Simulation summary

Q: What does r²SCAN+rVV10 give for TlBa2PbO6 (Pmna)?
A: The calculated density is 8.31 g/cm3, the cohesive energy is 4.48 eV per atom and the total density of states (TDOS) at EF is 0.277 per eV per atom.